Computed values

La2NiC4 [#72] was studied in r²SCAN, where its formation enthalpy equals -0.27 eV per atom.

Ba3ScAlO6 [Cmmm] was studied in HSE, where its formation enthalpy equals -3.05 eV per atom.

Within GGA-PBEsol, YMnC [Pnma] is found to have a formation enthalpy of -0.19 eV per atom.

RbBaTiNbO6 [Imm2] was studied in r²SCAN, where its formation enthalpy equals -3.04 eV per atom.

Within HSE, MgIrGa [#107] is found to have a formation enthalpy of -0.51 eV per atom.

Within PET-MAD-S 1.6 (machine-learned potential), BaMgSe2 [#59] is found to have a formation enthalpy of -1.93 eV per atom.

Within vdW-DF-C09, Sc5RhAu4 [#123] (remark: doubtful: it includes the strain energy of another functional's geometry) is found to have a formation enthalpy of -0.85 eV per atom.

BaLaVMoO6 [F-43m] was studied in r²SCAN, where its formation enthalpy equals -2.90 eV per atom.

GeSi5 [#42] was studied in r²SCAN, where its formation enthalpy equals 0.12 eV per atom.

Within r2SCAN+rVV10, a randomly substituted solid solution of ZnTeS (S fraction 0.622) [#216] is found to have a formation enthalpy of -0.76 eV per atom.

Within r²SCAN, ScTi3C4 [#166] is found to have a formation enthalpy of -0.81 eV per atom.

BiInSe3 [#160] was studied in PET-OMat-S+D3(BJ) (machine-learned potential), where its formation enthalpy equals -0.45 eV per atom.

BaSrY4Cu2O10 [Pmc21] was studied in r²SCAN, where its formation enthalpy equals -2.98 eV per atom.

Within r²SCAN, Ge5Si11 [#8] is found to have a formation enthalpy of 0.01 eV per atom.

Within r2SCAN+U, BaMn2O4 [#60] is found to have a formation enthalpy of -2.39 eV per atom.

Co5Pd2Ni5 [#12] was studied in r²SCAN, where its formation enthalpy equals 0.01 eV per atom.

Within r2SCAN+rVV10, a random alloy of AgIn0.5Al0.5Te2 [I-42d] is found to have a formation enthalpy of -0.36 eV per atom.

FeHfSbO6 [#102] was studied in r2SCAN+U, where its formation enthalpy equals -2.40 eV per atom.

Within r²SCAN, LaCoSn5 [#123] is found to have a formation enthalpy of -0.24 eV per atom.

Within r2SCAN+rVV10, Cs3Sm3NpS8 [#166] is found to have a formation enthalpy of -2.10 eV per atom.

Within r²SCAN, alpha-Ba2ZrF8 is found to have a formation enthalpy of -4.22 eV per atom.

Rb2CePa2Te6 [#12] was studied in r2SCAN+rVV10, where its formation enthalpy equals -1.29 eV per atom.

Within r²SCAN, Mg3Zn2In5N5S5 [#26] is found to have a formation enthalpy of -0.70 eV per atom.

KTl2Cu2Br7 [#139] was studied in r2SCAN+rVV10, where its formation enthalpy equals -0.84 eV per atom.